Formula; Symmetry; System; Functional; Remark; Result
MgIn4Sn; C2/c; -; r2SCAN; -; "states at the Fermi level per eV per atom of its element (In 5s) 0.11; states at the Fermi level per eV per atom of its element (In 5p) 0.32; states at the Fermi level per eV per atom of its element (Sn 5s) 0.095; states at the Fermi level per eV per atom of its element (Sn 5p) 0.43"
Rb3Mn2Br7; I4/mmm; (001) surface, 13.6 Å slab; r2SCAN; not the ground state; largest spin moment on one atom 4.607 μB
Sr2Ca(PO4)2; R-3m; -; HSE06; -; calculated band gap 7.36 eV
BaMg2Ni; Cmcm; -; r2SCAN; -; bulk modulus 30 GPa
K3PaU3S8; R-3m; -; HSE06; -; calculated least direct gap 0.32 eV
Ba4CuAg3; Pmm2; -; r2SCAN; -; "elastic constant (C44) 14.5 GPa; elastic constant (C55) 12.4 GPa; elastic constant (C66) 11.9 GPa"
CuMn2(PO4)2; P-1; -; derived from the RPA on the spins' coupling (on r2SCAN+U's orbitals); -; absolute difference in energy between parallel spins and the best other order by the RPA 11 meV per magnetic atom
Heusler VCo2Al; -; -; r2SCAN; -; lowest optical phonon at the zone centre (negative if imaginary) 238.8 cm⁻¹
film of Zr5Si3(10-10) on YRh2(100); -; -; r2SCAN+rVV10; -; "work of separation 3.75 J/m²; shortest distance across 2.41 Å; contact potential 0.136 eV"
c-boron nitride; -; silicon replacing boron complexed with oxygen replacing nitrogen (Si_{B}–O_{N}); HSE06; -; "net spin moment (charge +2) 0 μB; net spin moment (charge 0) 0 μB"
amorphous silicon aluminum calcium oxide (Si0.58Al0.33Ca0.09O1.745); -; -; r2SCAN+rVV10; "a learned potential made the glass; this method failed its lab check; its conductivities tend to be low"; "Allen-Feldman thermal conductivity (100 K) 0.457 W/(m K); Allen-Feldman thermal conductivity (150 K) 0.647 W/(m K); Allen-Feldman thermal conductivity (200 K) 0.780 W/(m K); Allen-Feldman thermal conductivity (250 K) 0.876 W/(m K); Allen-Feldman thermal conductivity (400 K) 1.04 W/(m K); Allen-Feldman thermal conductivity (500 K) 1.10 W/(m K)"
BaCaGa4O8; Imm2; -; a model fitted to full electron-phonon transport (PBEsol, on bands fitted to HSE06's); -; best power factor with electrons, as a mean over directions, by a model fitted to full matrix elements 1.7 μW/(cm K²)
Fm-3m Al(100) on I-4 ZnGa2S4(100); -; -; r2SCAN+rVV10 with HSE06 band edges; this method failed a lab check: a barrier's change between two metals on one substrate; "electron barrier 1.40 eV; hole barrier 2.17 eV"
Hf5Mn4Pd; P4/mmm; -; r2SCAN; -; "electrons per atom (filled shells, Hf 5d) 3.1; band centre from the Fermi level (filled shells, Hf 5d) -2.19 eV; electrons per atom (filled shells, Mn 3d) 5.8; band centre from the Fermi level (filled shells, Mn 3d) -1.92 eV; electrons per atom (filled shells, Pd 4d) 9.2; band centre from the Fermi level (filled shells, Pd 4d) -4.18 eV"
HfGeTe4; Cmc21; holes; HSE06 with spin–orbit coupling; -; "Seebeck coefficient at 600 K (doping 1e+18 per cm³) 467 μV/K; Seebeck coefficient at 600 K (doping 1e+19 per cm³) 282 μV/K; Seebeck coefficient at 600 K (doping 1e+20 per cm³) 131 μV/K; Seebeck coefficient at 600 K (doping 1e+21 per cm³) 55 μV/K"
Ru4Rh3Pt2; C2/m; -; r2SCAN; -; formation energy 0.00 eV per atom
Sr2CuAgAs2; P-6m2; (10-12) surface, ending in CuAs over 2 Sr, from the bulk band edges; r2SCAN; -; surface ionization energy 3.00 eV
ordered MgHf0.5Ti0.5O3; R3; uniaxial strain ε = +1.5% along [0001]; LAK; -; calculated smallest direct gap 4.339 eV
Na2Mn3Br6Cl2; R-3m; -; r2SCAN+U+rVV10; -; "field gradient Vzz (Na) -0.51 ×10²¹ V/m²; field gradient's asymmetry (Na) 0.00; quadrupole coupling size (Na) 1.27 MHz; highest NQR line (Na) 0.635 MHz; field gradient Vzz (Mn) 0.80 ×10²¹ V/m²; field gradient's asymmetry (Mn) 0.58"
ordered Fe3Al0.5Ga0.5Si2; P6/mmm; -; PBEsol; -; volume 13.0 Å³ per atom
Mg2Ni3Al; R-3m; -; r2SCAN; -; states at the Fermi level 0.35 per eV per atom
SnP2Se6; R3; -; r2SCAN+rVV10; -; "shear modulus 15.4 GPa; Young's modulus 37.3 GPa; Poisson ratio 0.21; density 4.64 g/cm³; hydrostatic bulk modulus 19.2 GPa; universal anisotropy index 2.7"
cobalt ludwigite (Co3O2(BO3)); -; -; r2SCAN+U; -; bulk modulus 189 GPa
BaSc2S4; Pnma; -; r2SCAN with spin–orbit coupling; -; "valence spin splitting 0.00 meV; valence spin splitting coefficient α 0.00 eV Å; conduction spin splitting 0.00 meV; conduction spin splitting coefficient α 0.00 eV Å"
AgCrZrS4; Cm; -; r2SCAN; -; "elastic constant (C44) 39.1 GPa; elastic constant (C55) 29.5 GPa; elastic constant (C66) 10.8 GPa; elastic constant (C15) 5.5 GPa; elastic constant (C25) 2.7 GPa; elastic constant (C35) -15.6 GPa"
LuMg3Rh4; R-3m; -; r2SCAN; -; "mean Bader charge (Lu) 1.49 e; mean Bader charge (Mg) 1.58 e; mean Bader charge (Rh) -1.56 e"
NpFeCoP2; I-4m2; -; r2SCAN; -; formation energy -0.86 eV per atom
Ti2TaSi6; C222; -; WC; -; density of states within about 0.4 eV of the Fermi level 0.316 states/eV per atom
sodium aurate (NaAuO2); Cmcm; -; r2SCAN; -; "electronic permittivity 4.01; ionic permittivity 3.40; refractive index 2.00; birefringence 0.735; reflectance below the gap 0.112; electronic polarisability 7.02 Å³ per formula unit"
Y6Pt2In; Immm; -; r2SCAN; -; states at Fermi level with spin-orbit coupling 0.73 per eV per atom
AgCd2AlS4; I-42m; -; DD-RSH-CAM with spin-orbit coupling; -; calculated band gap 3.12 eV
K2Sc2SnSe6; C2/m; -; r2SCAN+rVV10; -; "electrons per atom (filled shells, Se 4p) 4.8; band centre from the valence band top (filled shells, Se 4p) -1.84 eV"